| compound | space group | theory | remark | result |
|---|---|---|---|---|
| C<sub>9</sub>H<sub>7</sub>P<sub>3</sub> | P-1, no. 2 | r2SCAN+D3(BJ) | doubtful: the cell isn't fully relaxed | conventional cell volume 496.8 Å³; number of atoms in the cell 38; volume per atom 13.07 Å³ |
| Ba-Pd-Mn-Ga compound BaPdMnGa | R3m, no. 160 | DFT (LDA) | - | cell volume V (hexagonal axes) 268.2 Å³; number of formula units Z 3 |
| Ta-Zn-Al compound TaZn<sub>2</sub>Al | P4/mmm, no. 123 | DFT (r2SCAN) | - | volume of the unit cell 59.61 Å³; number of atoms in the cell 4 |
| W-Al compound WAl<sub>14</sub> | P4<sub>2</sub>/mnm, no. 136 | DFT (r2SCAN) | - | cell volume 479.4 Å³; number of atoms in the cell 30 |
| Cs2Sc4O7 | P21/c | r2SCAN+rVV10 | - | volume of the conventional unit cell 397.5 Å³; number of formula units Z 2 |
| Ti-Ru-Zn compound Ti<sub>3</sub>Ru<sub>4</sub>Zn | R-3m, no. 166 | PET-MAD-S 1.6 (machine-learned potential) | - | unit-cell volume (hexagonal axes) 339.7 Å³; number of atoms in the cell 24 |
| rock-salt YN | Fm-3m | DFT-PBEsol | - | cell volume V 114.4 Å³; number of formula units Z 4 |
| Th3PaSb5 | P63/mcm | r2SCAN+rVV10 | - | unit cell volume (Z = 2) 504.2 Å³ |
| lithium manganese chloride LiMnCl<sub>4</sub> | Fdd2, no. 43 | r2SCAN+U+rVV10 | - | conventional cell volume 999.8 Å³; number of atoms in the cell 48 |
| MnZnCoGaN | Pmmm, no. 47 | PET-OMat-S (machine-learned potential) | - | volume of the unit cell (5 atoms) 60.58 Å³; volume per atom 12.12 Å³ |
| RuMo2SiN2 | P4mm | PET-OMat-S (machine-learned potential) | - | unit cell volume 69.00 Å³; number of atoms in the cell 6 |
| Hf-Au compound HfAu<sub>5</sub> | C2/m, no. 12 | DFT-PBEsol | - | conventional cell volume (Z = 2) 210.3 Å³ |
| BaSc2SnO6 | R32 | PET-OMat-S (machine-learned potential) | - | conventional cell volume (hexagonal axes) 419.2 Å³; number of formula units Z 3 |
| titanium gallium germanide TiGaGe | P4/nmm, no. 129 | DFT (r2SCAN) | - | cell volume V (Z = 2) 100.6 Å³; volume per atom 16.76 Å³ |
| In5NAs3Sb | Cm | PET-OMAD-S (machine-learned potential) | - | unit cell volume 524.2 Å³; number of formula units Z 2 |
| ordered ZnSn<sub>0.5</sub>Si<sub>0.5</sub>As<sub>2</sub> | I-42m, no. 121 | r2SCAN+rVV10 | - | unit cell volume (16 atoms) 367.4 Å³ |
| GaAl4As2Bi3 | I-4m2 | PET-OMAD-S (machine-learned potential) | - | conventional cell volume 560.3 Å³; number of formula units Z 2 |
| indium tantalum sulfide InTaS<sub>2</sub> | P-6m2, no. 187 | r2SCAN+rVV10 | - | unit-cell volume 82.08 Å³; number of atoms in the cell 4 |
| HfSnS<sub>2</sub>Te<sub>2</sub> | P3m1, no. 156 | rVV10 | - | unit cell volume (6 atoms) 168.5 Å³ |
| Hf<sub>2</sub>OSe | R3m, no. 160 | hybrid DFT (HSE06) | - | cell volume V (hexagonal axes) 183.4 Å³; number of formula units Z 3 |
| tin germanide SnGe | Cm, no. 8 | HISS | - | unit cell volume 216.5 Å³; number of formula units Z 4; volume per atom 27.06 Å³ |
| Sm-Tl-Pb compound SmTlPb<sub>2</sub> | P4/mmm, no. 123 | DFT-PBEsol | - | volume of the unit cell 109.6 Å³; number of atoms in the cell 4; volume per atom 27.40 Å³ |
| Ca-Zr-Co compound CaZrCo<sub>2</sub> | P4/mmm, no. 123 | DFT-PBEsol | - | volume of the conventional unit cell (Z = 1) 67.29 Å³ |
| Li-In compound Li<sub>3</sub>In<sub>2</sub> | R-3m, no. 166 | PET-MAD-S 1.6 (machine-learned potential) | - | unit-cell volume (hexagonal axes) 284.0 Å³; number of formula units Z 3; volume per atom 18.93 Å³ |
| sodium copper aluminum selenide NaCuAl<sub>2</sub>Se<sub>4</sub> | I-4, no. 82 | DFT-PBEsol | - | unit-cell volume 378.1 Å³; number of atoms in the cell 16 |
| HfTiSi2 | Pmm2 | PET-OMat-S (machine-learned potential) | - | unit cell volume (16 atoms) 266.7 Å³ |
| WO3 | R-3c | DFT (r2SCAN) | - | unit cell volume (hexagonal axes, Z = 6) 315.4 Å³ |
| GeBi<sub>2</sub>Se<sub>2</sub>Te<sub>2</sub> | R-3m, no. 166 | GFN1-xTB (tight binding) | doubtful: it relaxed to a cell whose proportions differ from the given one's by over 8% | unit cell volume (hexagonal axes, Z = 3) 526.5 Å³; volume per atom 25.07 Å³ |
| Ti-Au-Al-Tl compound Ti<sub>4</sub>Au<sub>4</sub>Al<sub>3</sub>Tl | P-43m, no. 215 | HISS | - | volume of the unit cell (Z = 1) 227.6 Å³ |
| barium yttrium silver selenide BaYAgSe<sub>3</sub> | Cmcm, no. 63 | HSEsol | - | volume of the conventional unit cell (24 atoms) 627.4 Å³; volume per atom 26.14 Å³ |
| ErVO4 | I41/amd | DFT-PBE | - | volume of the conventional unit cell (Z = 4) 319.2 Å³ |
| hcp copper | - | ADP (force field) | - | volume of the conventional unit cell 23.55 Å³; number of atoms in the cell 2 |